First-principles data

| Formula | Symmetry | System | Method | Remark | Result |
|---|---|---|---|---|---|
| ErAu deposited on c-BN(001) | - | - | r2SCAN | - | energy per unit interface area 2.23 J m-2 |
| La3Mg2Si3 | P63/mcm | - | r2SCAN+rVV10 | - | cell volume per atom 26.1 A^3/atom |
| a-Ta69Ti21Zr10 (at.%) | - | - | r2SCAN | a learned potential made the glass; some cells are partly ordered | harmonic lattice specific heat C_V at 500 K 0.171 kJ/(kg K); harmonic lattice specific heat C_V at 600 K 0.171 kJ/(kg K) |
| Ni7Zn6Ge2 | Fd-3m | - | r2SCAN | - | second-order elastic constant C11 196 GPa; second-order elastic constant C12 140 GPa; second-order elastic constant C44 94.1 GPa |
| hexagonal Laves phase HfFe2(10-10) slab | - | terminated by Hf2Fe over 2 Fe | r2SCAN | - | surface relaxation Δz of the outer Hf atoms (relative to the slab center, outward positive) -0.04 Å; surface relaxation Δz of the outer Fe atoms (relative to the slab center, outward positive) -0.02 Å |
| Ti4Mo3 | C2/m | - | r2SCAN | - | smallest first-neighbour distance of molybdenum 2.644 Å; first-shell Mo bond distance (max.) 2.761 Å |
| Tl4AgNp3O12 | Im-3m | - | r2SCAN | - | cell volume per atom 16.2 A^3/atom |
| Al2GeCl8 | C2/m | - | HSE06 | - | calculated energy band gap 4.71 eV |
| SrCl2·2H2O | C2/c | - | r2SCAN+rVV10 and r2SCAN | - | wavenumber of the most intense infrared band 3565 cm⁻¹; integrated molar absorption coefficient of the strongest IR band 1660 km/mol; total intensity of the IR-active modes 6788 km/mol; largest ω_LO among the polar modes 3602 cm⁻¹ |
| Zn2SnGeN4 | I-4 | - | r2SCAN | - | bulk-to-shear modulus ratio 2.01; longitudinal sound velocity v_L 6.63 km s⁻¹; v_t 3.63 km s⁻¹; average sound velocity 4.04 km s⁻¹; θ_Debye 521 K; amorphous limit of the lattice thermal conductivity 1.4 W/(m K) |
| WC-type RuB | - | - | r2SCAN | - | 300 K resistivity of 8-nm-wide square nanowires from r2SCAN, corrected for spin-orbit interaction where applicable 11.1 μΩ-cm; τ_Drude (300 K, r2SCAN, SOC-corrected where applicable) 20.8 fs; electrical resistivity due to phonon scattering at 77 K in the Ziman approximation, using r2SCAN with any correction for spin-orbit interaction 0.42 μΩ-cm; r²SCAN intraband plasma frequency with spin-orbit coupling correction, if any 5.98 eV; temperature coefficient of the phonon-limited resistivity at 300 K (r2SCAN, with any spin-orbit correction) 0.445 % per K; ratio of the resistivity along the least conductive direction to that along the most conductive 3.69 |
| Ag2SnGeTe4 | Fmm2 | - | PBEsol | - | Debye temperature Θ_D from the average sound velocity 150.4 K |
| Ag2SnSeTe2 | Cmc21 | - | r2SCAN | - | frequency of the lowest Γ-point optical mode (negative values denote imaginary frequencies) 21.81 cm⁻¹ |
| delta-Pd2Al3 | - | Pd 3d5/2 level | HSE06 | - | binding energy E_B (E_F = 0) 335.25 eV |
| LaLuO3(100) slab | Pnma | terminated by 2 O over LaO, from the bulk band edges | r2SCAN | - | surface ionization potential 5.56 eV |
| Mg2Rh5B2Sb | P4/mbm | 121Sb nuclear gamma resonance (NGR) spectrum | r2SCAN | - | Sb isomer shift δ (vs. InSb) 2.83 mm/s; quadrupolar coupling constant at the Sb nucleus -9.23 mm/s; main component V_zz of the EFG tensor at Sb 21.0 ×10²¹ V/m²; η_Q(Sb) 0.00 |
| Hf4Co2Cu | R-3m | uniaxially strained by -1.2% along [0001] | r2SCAN | - | calculated energy band gap 0.00 eV |
| ScAl2B28 | P1 | - | HSE06 | - | calculated band gap in the presence of spin-orbit coupling 0.65 eV |
| CuMg14FeO16 | Pmmm | - | r2SCAN+U | - | G-modulus 112 GPa; elastic modulus (E) 275 GPa; transverse contraction ratio 0.23; mass density 3.97 g/cc; inverse volume compressibility 167 GPa; universal anisotropy index A^U 0.46 |
| Mn2NiGe | F-43m | - | r2SCAN | - | imaginary dielectric function ε_2 (interband only) at 0.5 eV 35; imaginary dielectric function ε_2 (interband only) at 0.75 eV 25; imaginary dielectric function ε_2 (interband only) at 1 eV 20; imaginary dielectric function ε_2 (interband only) at 1.25 eV 28; imaginary dielectric function ε_2 (interband only) at 1.5 eV 18; imaginary dielectric function ε_2 (interband only) at 2 eV 15 |
| TiVB4 | P6/mmm | - | r2SCAN | - | second-order elastic constant C11 692 GPa; second-order elastic constant C12 97.9 GPa; second-order elastic constant C13 114 GPa; second-order elastic constant C33 487 GPa; second-order elastic constant C44 256 GPa |
| Sc4PdZn3 | Im-3m | - | r2SCAN | - | ΔE_f -0.54 eV per atom |
| YSc5Al4 | P4/mmm | - | r2SCAN | - | product of resistivity and electron mean free path along the least favourable axis 49.3 ×10⁻¹⁶ Ω m²; transport spin polarization 23 % |
| Hf2SnF11 | Ibam | - | r2SCAN shifted to the HSE06 gap | - | calculated absorption onset energy minus bandgap 0.05 eV; E_onset (direct absorption, α = 10/μm) 1.63 eV; direct contribution to the absorption coefficient at 589 nm 0.00 per μm; photovoltaic efficiency limit of a 0.5 μm film from direct optical transitions 11.3 % |